First-principles data

Formula; Space group; Method; Result
AsAuSi; R3m, No. 160; r2SCAN; volume of the conventional unit cell (hexagonal axes, 9 atoms) 203.8 Å³
CdHgZn2Se4; P-42m; vdW-DF-cx; "volume of the conventional unit cell 209.2 Å³; number of formula units Z 1"
AlFeGa; I4mm, No. 107; WC; "volume of the conventional unit cell 76.37 Å³; number of atoms in the cell 6; volume per atom 12.73 Å³"
gamma-SnF2; P41212; LDA; volume of the conventional unit cell (Z = 4) 195.3 Å³
CoHfOsZr; F-43m, No. 216; r2SCAN+rVV10; "volume of the conventional unit cell 267.9 Å³; number of formula units Z 4"
Sr2SnSb2; P4/mbm; r2SCAN+rVV10; volume of the conventional unit cell (10 atoms) 322.9 Å³
SrCuMn2O5; P1; r2SCAN+U; "volume of the conventional unit cell 639.4 Å³; number of formula units Z 6"
NOsRe3; P-6m2, No. 187; r2SCAN; "volume of the conventional unit cell 125.8 Å³; number of formula units Z 2"
Ga2N5Sc3; R-3m, No. 166; r2SCAN; "volume of the conventional unit cell (hexagonal axes) 317.0 Å³; number of formula units Z 3; volume per atom 10.57 Å³"
O6ReTa; R3, No. 146; PBEsol; "volume of the conventional unit cell (hexagonal axes) 335.5 Å³; number of atoms in the cell 24; volume per atom 13.98 Å³"
Al5W; R-3c, No. 167; r2SCAN; "volume of the conventional unit cell (hexagonal axes) 544.7 Å³; number of atoms in the cell 36"
rock salt PSc; Fm-3m, No. 225; LDA; volume of the conventional unit cell (8 atoms) 141.3 Å³